La3CuSnSe7 (P63) was studied in PBEsol0, where its calculated band gap equals 2.9 eV. Li2V3O5 (P42/m) was studied in DFT-HSE06, where its calculated band gap equals 0.5 eV.